Computed values

Formula, Symmetry, Method, Result
BaHfInSi2, Cmmm, GGA-PBE, cell volume (Z = 4) 490.4 Å³
ZrTe2, Fd-3m, r2SCAN meta-GGA, cell volume (Z = 16) 1559 Å³
TlGa3Mo3O11, P6_3mc, r2SCAN meta-GGA, cell volume 403.2 Å³; number of atoms in the cell 36
GaAlN2, R-3m, r2SCAN meta-GGA, cell volume (hexagonal axes) 105.9 Å³; number of formula units Z 3